At the a learned potential (on structures that it relaxed and DFT didn't) level, ZnV₂O₆H₂ in Pnma (ion: Cu, by: interstitial, directions: 1) shows a migration barrier for interstitial Cu along the easiest path, by a learned potential of 0.91 eV.